Calculated properties

At the r²SCAN level, tetragonal Na₂AlO₄H₄Cl (space group P4/nmm, #129) shows a field gradient Vzz (H) of 4.17 ×10²¹ V/m², a field gradient's asymmetry (H) of 0.04, a quadrupole coupling size (H) of 0.288 MHz, a highest NQR line (H) of 0.219 MHz, a field gradient Vzz (Cl) of 1.39 ×10²¹ V/m² and a field gradient's asymmetry (Cl) of 0.00.
According to r2SCAN+rVV10, In(TeO3)F (space group P21/c) has an electron mass (at 36° from a) of 0.85 m_e, an electron mass (at 36° from the normal to the ab plane) of 1.8 m_e and an electron mass (along b) of 2.6 m_e.
According to r²SCAN, BaZnSbTe4 (space group P21/m) has a formation energy of -0.7 eV/atom.
According to r2SCAN+rVV10, sulvanite NbCu₃Te₄ (space group P4̄3m, #215) has a density of 6.38 g/cm³, an energy above competing phases of -80 meV/atom and a cohesive energy of 3.95 eV/atom.
According to r²SCAN, tetragonal Ga₂Ru₄FeMg (space group P4/mmm, #123) has a nearest neighbours (Fe–Ru) of 2.56 Å, a nearest neighbours (Ru–Ga) of 2.56 Å and a nearest neighbours (Mg–Ru) of 2.64 Å.
According to r²SCAN, rock-salt YbS (space group Fm-3m) has a reflectance (450 nm) of 14 %, a reflectance (550 nm) of 17 %, a reflectance (633 nm) of 23 % and a reflectance (650 nm) of 24 %.
At the r²SCAN level, the (001) surface of Co5AlSi2 (space group Pbam) shows a surface energy of 2.2 J/m2.
At the TM level, Ga substituting for Cd (3-fold site) in Cd3Tl2Sb3 (space group P-1) (1 in 12) (remark: doubtful: it includes the strain energy of another functional's geometry) shows a substitution energy of 0.3 eV.
According to r2SCAN+rVV10, rhombohedral Na₄Sb₃AsSe₈ (space group R3̄m, #166) has a volume of 25 Å³/atom.
According to r2SCAN+rVV10, monoclinic C₁₄H₁₂CdO₈S (space group P2/c, #13) has an elastic constant (C44) of 6.8 GPa, an elastic constant (C55) of 13.0 GPa, an elastic constant (C66) of 3.7 GPa, an elastic constant (C15) of -5.7 GPa, an elastic constant (C25) of 1.7 GPa and an elastic constant (C35) of -9.2 GPa.
At the r2SCAN+U level, tetragonal WTaO₂F₄ (space group I4/m, #87) shows a density of 6.21 g/cm³ and an energy above competing phases of 166 meV/atom.
At the r²SCAN level, Sr(SCN)2 (space group C2/c) (remark: without LO-TO splitting) shows a highest zone-center phonon of 2099 cm-1.
At the r²SCAN level, Ni12Pt3Zn (space group P4/mmm) shows a plasma frequency of 4.88 eV, a rms Fermi velocity of 3.28 ×10⁵ m/s, a resistivity times mean free path of 9.58 ×10⁻¹⁶ Ω m², a lowest plasma frequency of 4.30 eV, a highest plasma frequency of 5.14 eV and a resistivity times mean free path along best axis of 8.17 ×10⁻¹⁶ Ω m².
According to r²SCAN, hexagonal EuK₃Si₂O₇ (space group P6₃/mmc, #194) has a volume of 16 Å³/atom.
At the r2SCAN+rVV10 level, monoclinic AcY₂Rb₃Te₆ (space group C2/m, #12) shows an energy above hull of 11 meV/atom, a cohesive energy of 4.19 eV/atom, a density of 5.08 g/cm³ and a formation energy with spin-orbit coupling of -1.676 eV/atom.
According to HSE, Al on Ga's site next to a vacancy of Ga in wurtzite GaN (space group P63mc) has a binding energy (positive if they attract) (Al_Ga(0) + v_Ga(+1) → Al_Ga–v_Ga(+1)) of 0.00 eV, a binding energy (positive if they attract) (Al_Ga(0) + v_Ga(0) → Al_Ga–v_Ga(0)) of 0.02 eV, a binding energy (positive if they attract) (Al_Ga(0) + v_Ga(-1) → Al_Ga–v_Ga(-1)) of 0.05 eV, a binding energy (positive if they attract) (Al_Ga(0) + v_Ga(-2) → Al_Ga–v_Ga(-2)) of 0.08 eV and a binding energy (positive if they attract) (Al_Ga(0) + v_Ga(-3) → Al_Ga–v_Ga(-3)) of 0.08 eV.
At the r²SCAN level, Pd6CuZn2 (space group P42/mnm) shows a unscreened plasma energy of free electrons of 4.21 eV, a least unscreened plasma energy over polarisations of 3.07 eV, a plasmonic quality −ε1/ε2 at 633 nm of 0.39, a sunlight absorbed by an opaque piece of 35 %, a daylight through a 10 nm film of 25 % and a width of hyperbolic range of 0.00 eV.
According to r2SCAN+rVV10, triclinic C₁₀H₁₈CuN₆S₂ (space group P1̄, #2) has a nearest neighbours (C–H) of 1.09 Å, a nearest neighbours (C–N) of 1.30 Å, a nearest neighbours (C–S) of 1.76 Å and a nearest neighbours (Cu–N) of 1.95 Å.
According to HSE06 + SOC, orthorhombic ZnNa₂Ge (space group Cmcm, #63) has a undoped Seebeck coefficient (c, 300 K) of -79 μV/K, a undoped Seebeck coefficient (c, 600 K) of -103 μV/K and a undoped Seebeck coefficient (c, 900 K) of -119 μV/K.
At the EAM (force field) level, tetragonal AgTi₂ (space group I4/mmm, #139) (+2% uniaxial strain along [100], other dimensions held) shows an energy relative to the unstrained cell of 3.334 meV/atom and a uniaxial stress, positive in tension of 2.787 GPa.
At the r2SCAN+rVV10, for the best-conducting or the mean polarisation level, tetragonal In₂TiMg (space group P4/mmm, #123) (remark: above a zero of ε1 at 0.77 eV that is too damped to count) shows an energy of the lowest plasmon for the best-conducting or the mean polarisation of 12.90 eV.
At the r2SCAN+rVV10 with HSE06 band edges level, interstitial Sn in monoclinic SnZrF₆ (space group P2/c, #13) shows a transition level above valence band (+4/+2) of 1.28 eV, a transition level below conduction band (+4/+2) of 3.74 eV, a transition level above valence band (+2/0) of 2.94 eV, a transition level below conduction band (+2/0) of 2.09 eV, a transition level above valence band (0/-1) of 3.90 eV and a transition level below conduction band (0/-1) of 1.12 eV.
At the r2SCAN + SOC level, electrons in K2ZnSi2O6 (space group C2221) shows a Seebeck coefficient at 900 K (doping 1e+18 per cm³) of -538 μV/K, a Seebeck coefficient at 900 K (doping 1e+19 per cm³) of -341 μV/K and a Seebeck coefficient at 900 K (doping 1e+20 per cm³) of -159 μV/K.
According to r2SCAN+rVV10 shifted to the HSE06 gap, trigonal RuLiCs₂I₆ (space group P3̄m1, #164) has a refractive index at 589 nm (across c) of 2.28 and a refractive index at 589 nm (along c) of 2.33.
According to r²SCAN, cubic Fe₂Ca₂O₇ (space group Fd3̄m, #227) has a magnetic moment of 0.5 μB/atom.
According to r2SCAN+rVV10, a Cr(110)/InTaO₄(010) (wolframite structure) stack (remark: this method failed a lab check: a work of adhesion's change between two substrates) has a work of separation of 2.41 J/m², a work of adhesion (at most twice the metal's surface energy) of 2.41 J/m² and a contact angle of 103 degrees.
According to r2SCAN+U, orthorhombic Mn₂CsF₆ (space group Imma, #74) has a volume of 17 Å³/atom.
At the HSE06 + SOC level, the junction between InₓAl₁₋ₓN (x = 0.125) and AlₓGa₁₋ₓN (x = 0.3125), coherently strained to (0001)-oriented AlN shows an electron barrier from the first layer into the second of -0.215 eV, a calculated first layer's gap of 4.46 eV and a calculated second layer's gap of 3.97 eV.
According to r²SCAN, tetragonal Ag₂CaGeS₄ (space group I4̄2m, #121) has a hole mass (in the ab plane) of 0.31 m_e and a hole mass (along c) of 1.7 m_e.
According to r2SCAN+D3(BJ), a freestanding sheet of monoclinic Sn₃ZrS₇Se (space group Pm, #6) (2 layers) has a hole mass (harmonic mean over directions) of 0.316 m_e.
According to HSE, I-42d CdGeAs2(110) on P-4m2 InGaAs2(112) [zincblende (110)], fit 2 (remark: not checked against measurements) has a valence offset (film less substrate) of -0.02 eV and a conduction offset (film less substrate) of -0.15 eV.
At the r2SCAN+rVV10 level, L21 Co₂FeAl(110) on a hexagonal Zr₅Al₃C(101̄0) substrate shows a work of separation of 3.65 J/m², a shortest distance across of 2.39 Å and a contact potential of 0.126 eV.